Simulation summary

## HfMnPt2 (I4/mmm)
HSE06 results
remark: other calculations of this phase find no net moment
total magnetic moment: 4.56 μB/formula unit

## Ti2GeSi3 (C2221)
r2SCAN results
total magnetic moment: 0.00 μB/formula unit

## WIr2 (P21/m)
LDA results
total magnetic moment: 0.00 μB/formula unit

## VMnN (I-4m2)
PBE results
remark: doubtful; another spin order may be lower
total magnetic moment: 1.37 μB/formula unit

## RuAg6Pd2 (Immm)
TM results
remark: another spin order may be lower
total magnetic moment: 1.95 μB/formula unit

## RaBa4Nb2O9 (I4mm)
r2SCAN results
total magnetic moment: 0.00 μB/formula unit

## KMnOF3 (Pmmm)
r2SCAN+U results
total magnetic moment: 0.00 μB/formula unit

## NaLiBeF4 (Pnma)
r2SCAN results
total magnetic moment: 0.00 μB/formula unit

## La7Ti4OsO21 (P3c1)
r2SCAN+U results
total magnetic moment: 0.00 μB/formula unit

## Zr8C6Sb5 (P2/m)
r2SCAN results
total magnetic moment: 0.00 μB/formula unit

## Ba2Y2O5 (Pbam)
r2SCAN results
total magnetic moment: 0.00 μB/formula unit

## CaGaSb2 (P21/m)
r2SCAN results
total magnetic moment: 0.00 μB/formula unit

## VZrS3Se (Cm)
LDA results
remark: another spin order may be lower
total magnetic moment: 0.99 μB/formula unit

## L12 CrPd3 (Pm-3m)
HSEsol results
remark: not the ground state
total magnetic moment: 3.22 μB/formula unit

## Eu2PdPtGe6 (Amm2)
AM05+U+SOC results
remark: another spin order may be lower
total magnetic moment: 13.89 μB/formula unit

## Li4AgCl5 (R-3m)
r2SCAN+rVV10 results
total magnetic moment: 0.00 μB/formula unit